DFT results

RhAsTe [P213] was studied in r2SCAN with spin–orbit coupling (remark: The undoped crystal's own electrons and holes change the coefficient by 10 μV/K or more up to 10¹⁸ per cm³ at 600 K and up to 10¹⁹ at 900 K, and the second set's often at heavier doping and lower temperature too. Those values hang on the gap, and on giving electrons and holes the same relaxation time. r2SCAN usually makes a gap too narrow. HSE06 gives these bands a gap of 0.96 eV), where its undoped Seebeck coefficient at 600 K in the density-of-states scattering model equals 512 uV/K and its undoped Seebeck coefficient at 900 K in the density-of-states scattering model equals 315 uV/K.
cubic Co2NbSn was studied in r2SCAN, where its average vibrational frequency of the cobalt atoms equals 182 cm⁻¹, its average vibrational frequency of the niobium atoms equals 172 cm⁻¹ and its average vibrational frequency of the tin atoms equals 154 cm⁻¹.